DFT results

formula	symmetry	functional	result
Ca₂NiZn₃Ge₄	P-4m2	r2SCAN	energy above hull 63 meV/atom; cohesive energy 3.25 eV/atom; states at Fermi level 0.38 per eV per atom; unenhanced Sommerfeld coefficient 9.1 mJ/(mol K²); density 5.67 g/cm³
SrCaTiNbO₆	F-43m	r²SCAN+U	energy above hull 53 meV/atom; states at Fermi level 0.22 per eV per atom; unenhanced Sommerfeld coefficient 5.1 mJ/(mol K²); density 4.90 g/cm³